First-principles data

Task: estimate the HSE06+TS (on r2SCAN+rVV10's structures) result for rhombohedral WPo3O9 in R-3 (scheme: MBD-FI, parts: layers).
Answer: interlayer binding energy at the HSE06+TS level 50.5 meV Å⁻²